First-principles data

We ran PBEsol+DMFT on Ta$_4$RuCo$_7$ [P2/m] ((001) plane strained biaxially by -1.2%) and found that its Sommerfeld parameter γ is 57.84 mJ/(mol K²). We ran PBEsol+DMFT on ScNbC$_2$ [R-3m] (in the TiNbC$_2$ lattice) and found that its Sommerfeld parameter γ is 1.368 mJ/(mol K²). We ran PBEsol+DMFT on NbRuCoAl [F-43m] and found that its Sommerfeld parameter γ is 20.740 mJ/(mol K²). We ran PBEsol+DMFT on MoAl [Pmma] and found that its Sommerfeld parameter γ is 2.912 mJ/(mol K²). When ordered Hf$_{2.5}$Ti$_{0.5}$Si$_2$ [P4/m] is calculated with PBEsol+DMFT, the Sommerfeld parameter γ is 9.895 mJ/(mol K²). We ran PBEsol+DMFT on SrCo3 [R-3m] and found that its Sommerfeld parameter γ is 95.28 mJ/(mol K²). We ran PBEsol+DMFT on Y$_2$VIr$_3$ [R-3m] and found that its Sommerfeld parameter γ is 10.140 mJ/(mol K²). When Y2FeAu [P4/mmm] is calculated with PBEsol+DMFT, the Sommerfeld parameter γ is 13.496 mJ/(mol K²). When a film with its surfaces parallel to the (101) planes of TaAu (~12 Å slab cut parallel to {111} of the cubic parent structure, with Nb occupying the outermost Ta sites) is calculated with PBEsol+DMFT, the Sommerfeld parameter γ is 4.038 mJ/(mol K²). When rutile VO$_2$ is calculated with PBEsol+DMFT, the Sommerfeld parameter γ is 20.739 mJ/(mol K²). We ran PBEsol+DMFT on Ta2VC3 [P4/nmm] and found that its Sommerfeld parameter γ is 6.186 mJ/(mol K²). When a Pd$_2$Ni$_6$N(111) slab [Fm-3m] (8.4-Å-thick slab) is calculated with PBEsol+DMFT, the Sommerfeld parameter γ is 73.233 mJ/(mol K²). We ran PBEsol+DMFT on Zr2VMo2 [R-3m] (on the lattice of Ti2VMo2) and found that its Sommerfeld parameter γ is 13.955 mJ/(mol K²). We ran PBEsol+DMFT on MgPd5 [Cmmm] (at 4.5 GPa) and found that its Sommerfeld parameter γ is 10.368 mJ/(mol K²). We ran PBEsol+DMFT on Co$_6$NiPt [P4/mmm] ((1,1) superlattice) and found that its Sommerfeld parameter γ is 118.00 mJ/(mol K²). When Mo$_2$SnS$_6$ [P-3m1] is calculated with PBEsol+DMFT, the Sommerfeld parameter γ is 6.282 mJ/(mol K²). We ran PBEsol+DMFT on Ni$_2$Se [Cmcm] and found that its Sommerfeld parameter γ is 12.324 mJ/(mol K²). We ran PBEsol+DMFT on a Co$_2$AgAl(11-20) slab [P3m1] (5.4-Å-thick slab) and found that its Sommerfeld parameter γ is 109.48 mJ/(mol K²). When 1T-NbS2 [P-3m1] is calculated with PBEsol+DMFT, the Sommerfeld parameter γ is 5.229 mJ/(mol K²). Experiment gives NbS2 (2H, P63/mmc) a Sommerfeld coefficient of 18 mJ/(mol K²) (approximate value). We ran PBEsol+DMFT on B2 RhAl [Pm-3m] and found that its Sommerfeld parameter γ is 1.188 mJ/(mol K²). When TiRh2Zn [P4/mmm] is calculated with PBEsol+DMFT, the Sommerfeld parameter γ is 3.244 mJ/(mol K²). When La4NiIn3 [Pmm2] is calculated with PBEsol+DMFT, the Sommerfeld parameter γ is 15.520 mJ/(mol K²). We ran PBEsol+DMFT on RhPt2Zn [Cmmm] and found that its Sommerfeld parameter γ is 7.640 mJ/(mol K²). We ran PBEsol+DMFT on Ti$_6$P$_2$O [C2/m] and found that its Sommerfeld parameter γ is 18.846 mJ/(mol K²).